Simulation summary

Task: estimate the r2SCAN meta-GGA result for monoclinic Ru₄Sr₇O₁₉ (space group C2/m).
Answer: total spin moment 0.00 μB per formula unit

Task: estimate the HSEsol result for orthorhombic Sn₇Gd₃ (space group Cmmm) (remark: other calculations of this phase find no net moment).
Answer: net moment 21.29 μB/formula unit

Q: What does r²SCAN+rVV10 give for monoclinic K₃SiTe₃ (space group C2/m)?
A: The total magnetic moment is 0.00 μB per formula unit.

Q: What does rev-vdW-DF2 give for tetragonal Sn₃CuO₄ (space group I4mm)?
A: The total spin moment is 0.39 μB/formula unit.

Q: What does r2SCAN meta-GGA give for tetragonal OsRbOF₄ (space group P4/m)?
A: The magnetic moment is 0.00 μB/formula unit.

Task: estimate the r²SCAN+rVV10 result for body-centered orthorhombic beryllium dihydride.
Answer: total spin moment 0.00 μB/formula unit

Q: What does r²SCAN+rVV10 give for tetragonal AlCuBa (space group P4/nmm)?
A: The net moment per formula unit is 0.34 μB.

Q: What does r2SCAN meta-GGA give for orthorhombic GaYC (space group Cmcm)?
A: The magnetic moment is 0.00 μB/formula unit.